Computed values

At the r2SCAN level, Mg2Pd4In3 [P-3m1, trigonal] shows a resistivity–mean free path product along the worst axis of 11.4 ×10⁻¹⁶ Ω m².

At the r2SCAN level, Fe6Zn2CN [C2/m, monoclinic] shows a resistivity–mean free path product along the worst axis of 25.4 ×10⁻¹⁶ Ω m².

At the r2SCAN level, WRhIr2 [Amm2, orthorhombic] shows a resistivity–mean free path product along the worst axis of 12.9 ×10⁻¹⁶ Ω m².

According to r2SCAN, Ba4RhBi [C2/c] has a resistivity–mean free path product along the worst axis of 85.2 ×10⁻¹⁶ Ω m² and a charge-current spin polarization P_j of -23 %.

At the r2SCAN level, CaScZn4 [Pmmm, orthorhombic] shows a resistivity–mean free path product along the worst axis of 21.0 ×10⁻¹⁶ Ω m².

According to r2SCAN, NbPd9Ga2 [P4/mmm] has a resistivity–mean free path product along the worst axis of 30.1 ×10⁻¹⁶ Ω m².

According to r2SCAN, Nb5MnRu10B4 [P4/m, tetragonal] has a resistivity–mean free path product along the worst axis of 41.0 ×10⁻¹⁶ Ω m² and a charge-current spin polarization P_j of 1 %.

According to r2SCAN, MgTiCu4Zn2 [P4/mmm, tetragonal] has a resistivity–mean free path product along the worst axis of 14.6 ×10⁻¹⁶ Ω m².

According to r2SCAN, Sr3Mg2Zn4 [C2/m] has a resistivity–mean free path product along the worst axis of 35.1 ×10⁻¹⁶ Ω m².

At the r2SCAN level, Co2TiGa [P4/mmm, tetragonal] shows a resistivity–mean free path product along the worst axis of 19.4 ×10⁻¹⁶ Ω m² and a charge-current spin polarization P_j of 97 %.

According to r2SCAN, Ti2WC3 [C2/m, monoclinic] has a resistivity–mean free path product along the worst axis of 14.9 ×10⁻¹⁶ Ω m².

According to r2SCAN, La4NiPt2 [C2/m, monoclinic] has a resistivity–mean free path product along the worst axis of 29.5 ×10⁻¹⁶ Ω m².

At the r2SCAN level, Pd6Au2BP [R-3, rhombohedral] shows a resistivity–mean free path product along the worst axis of 23.2 ×10⁻¹⁶ Ω m².

At the r2SCAN level, Pd2TiSi [Cmcm] shows a resistivity–mean free path product along the worst axis of 17.5 ×10⁻¹⁶ Ω m².

According to r2SCAN, ScFeRh4Al2 [P4/mmm, tetragonal] has a resistivity–mean free path product along the worst axis of 74.7 ×10⁻¹⁶ Ω m².

At the r2SCAN level, SrScRh2 [P4/mmm, tetragonal] shows a resistivity–mean free path product along the worst axis of 15.4 ×10⁻¹⁶ Ω m².